orthorhombic Bi2 Rh1 Sr1 in Immm, orthorhombic by r²SCAN+rVV10 => unit-cell volume (Z = 8) 866.6 Å³
Ta5In3 in Im-3m by PET-OMAD-S (machine-learned potential) => unit cell volume 295.7 Å³, number of atoms in the cell 16, volume per atom 18.48 Å³
cubic Co1 Cu4 In1 in F4̄3m, cubic by LDA (remark: not the ground state) => conventional cell volume 295.4 Å³, number of atoms in the cell 24
orthorhombic Al1 B4 Mn3 in Pmmm, orthorhombic by LDA => unit-cell volume (8 atoms) 64.50 Å³
cubic Co8 Rh1 Se8 in Fm3̄m, cubic by r²SCAN => unit-cell volume (Z = 4) 1153 Å³
orthorhombic Se2 Te1 Y2 in Immm, orthorhombic by r²SCAN => volume of the unit cell (10 atoms) 322.4 Å³
tetragonal Au1 O2 Sr1 in P4/mmm, tetragonal by LAK => conventional cell volume 63.15 Å³, number of atoms in the cell 4, volume per atom 15.79 Å³
tetragonal Ag1 Ca2 Ga1 Se4 in I4̄2m, tetragonal by PET-OMat-S (machine-learned potential) => cell volume 491.3 Å³, number of formula units Z 2, volume per atom 30.71 Å³
PbFCl-type LaOCl by HSEsol => unit cell volume 113.5 Å³, number of formula units Z 2
rhombohedral As1 Cu3 Se1 Te3 in R3m, rhombohedral by r²SCAN => volume of the unit cell (hexagonal axes) 606.2 Å³, number of atoms in the cell 24
monoclinic C3 Hf1 N3 Ti5 in Cm, monoclinic by WC => unit cell volume 242.2 Å³, number of formula units Z 2
monoclinic Nb3 Pt2 Ta2 Ti1 in C2, monoclinic by SOGGA => unit cell volume (Z = 2) 264.4 Å³, volume per atom 16.53 Å³